Calculated properties

TbPtGe2 (space group Immm) | r²SCAN | C11: 206 GPa | C12: 61.5 GPa | C13: 98.6 GPa | C22: 254 GPa | C23: 75.6 GPa | C33: 187 GPa
C22H32N2NiO10 (space group P1) | r2SCAN+rVV10 | C45: 1.7 GPa | C46: -1.5 GPa | C56: 0.7 GPa
TiVMn (space group Imma) | r²SCAN | C44: 67.6 GPa | C55: 66.2 GPa | C66: 67.4 GPa
Bi4Ta2O11 (space group P-1) | r²SCAN | C45: -1.1 GPa | C46: -6.9 GPa | C56: 1.1 GPa
Mg5PdAu4 (space group P4/mmm) | r²SCAN | C11: 115 GPa | C12: 81.1 GPa | C13: 88.6 GPa | C33: 107 GPa | C44: 58.3 GPa | C66: 56.6 GPa
Zr3CrAl3Ge2 (space group P-62m) | r²SCAN | C11: 202 GPa | C12: 68.0 GPa | C13: 92.6 GPa | C33: 204 GPa | C44: 86.9 GPa
ZnSeO4 (space group Cmcm) | r²SCAN | C44: 41.7 GPa | C55: 35.5 GPa | C66: 36.8 GPa
YAg4Au (space group F-43m) | r²SCAN | C11: 138 GPa | C12: 83.9 GPa | C44: 28.8 GPa
RbNdS2 (space group R-3m) | r2SCAN+rVV10 | C11: 88.7 GPa | C12: 25.0 GPa | C13: 26.5 GPa | C33: 73.1 GPa | C44: 27.7 GPa | C14: 10.5 GPa
SrMoO4 (space group P21/c) | r²SCAN | C44: 25.1 GPa | C55: 13.2 GPa | C66: 18.3 GPa | C15: 3.8 GPa | C25: -3.1 GPa | C35: 0.3 GPa
SrRu2AsP (space group I4mm) | r²SCAN | C11: 215 GPa | C12: 89.4 GPa | C13: 58.2 GPa | C33: 83.1 GPa | C44: 32.1 GPa | C66: 109 GPa
Hf3N (space group R-3c) | r²SCAN | C11: 270 GPa | C12: 110 GPa | C13: 101 GPa | C33: 277 GPa | C44: 97.5 GPa | C14: -10.6 GPa
C2S2Cl4 (space group P21/c) | r2SCAN+rVV10 | C46: 4.9 GPa
Hf5O2N5 (space group C2/m) | r²SCAN | C11: 493 GPa | C12: 134 GPa | C13: 163 GPa | C22: 569 GPa | C23: 124 GPa | C33: 410 GPa
Ni3IrGe2 (space group Pmc21) | r²SCAN | C44: 49.0 GPa | C55: 82.0 GPa | C66: 58.0 GPa
Ga2SnO4 (space group Ama2) | r²SCAN | C11: 110 GPa | C12: 36.9 GPa | C13: 35.9 GPa | C22: 89.5 GPa | C23: 30.8 GPa | C33: 146 GPa
TiTa2Se4 (space group C2/m) | r²SCAN | C11: 154 GPa | C12: 51.3 GPa | C13: 47.0 GPa | C22: 158 GPa | C23: 71.3 GPa | C33: 186 GPa
Ca2Ir2Si2B (space group C2/m) | r²SCAN | C11: 164 GPa | C12: 60.9 GPa | C13: 56.7 GPa | C22: 224 GPa | C23: 57.9 GPa | C33: 188 GPa
Cs2ZnOs(CN)6 (space group Fm-3m) | r²SCAN | C11: 104 GPa | C12: 44.1 GPa | C44: 3.8 GPa
V3Ni4Ga2 (space group P-3m1) | r²SCAN | C11: 326 GPa | C12: 150 GPa | C13: 115 GPa | C33: 361 GPa | C44: 50.6 GPa | C14: -52.4 GPa
RbCrP2Se3S4 (space group C2) | r2SCAN+rVV10 | C46: 1.0 GPa
La8PtZn2 (space group C2/m) | r²SCAN | C46: -0.1 GPa
Ba2Zn3Si4 (space group C2/m) | r²SCAN | C55: 40.4 GPa | C66: 44.9 GPa | C15: -12.1 GPa | C35: 12.1 GPa
Mn2Pd9Zn (space group P4/mmm) | r²SCAN | C11: 198 GPa | C12: 148 GPa | C13: 146 GPa | C33: 198 GPa | C44: 77.1 GPa | C66: 75.5 GPa
Ca2Pt2O7 (space group Fd-3m) | r²SCAN | C11: 251 GPa | C12: 118 GPa | C44: 77.6 GPa
Ni9AlB8 (space group Cmcm) | r²SCAN | C44: 108 GPa | C55: 104 GPa | C66: 86.3 GPa
(HNO3)(XeF2) (space group Pnma) | r2SCAN+rVV10 | C44: 1.4 GPa | C55: 13.4 GPa | C66: 9.4 GPa
Mn7CrO16 (space group P2/m) | r2SCAN+U | C11: 224 GPa | C12: 34.9 GPa | C13: 80.3 GPa | C22: 220 GPa | C23: 77.6 GPa | C33: 179 GPa
La3Ni4P4 (space group Immm) | r²SCAN | C44: 76.3 GPa | C55: 85.7 GPa | C66: 69.2 GPa
C8H8Cl2O4S (space group P-1) | r2SCAN+rVV10 | C11: 20.7 GPa | C12: 7.9 GPa | C13: 6.3 GPa | C22: 31.5 GPa | C23: 10.2 GPa | C33: 24.0 GPa
MgV2O2F6 (space group P1) | r2SCAN+U | C24: 0.6 GPa | C25: 5.2 GPa | C26: -14.0 GPa | C34: -0.7 GPa | C35: -1.2 GPa | C36: 5.7 GPa
Sr2ZnSi3 (space group Fmmm) | r²SCAN | C44: 43.0 GPa | C55: 55.9 GPa | C66: 42.6 GPa